Simulation summary

r2SCAN+rVV10 gives RbAuI3 (C2/m) a cohesive energy of 2.55 eV per atom. r2SCAN gives orthorhombic Cr₇C₃ a cohesive energy of 4.65 eV per atom. Measurements on Cr7C3 (trigonal, P31c) find a cohesive energy of 5.35 eV per atom (atomization energy from thermochemical data at 298 K).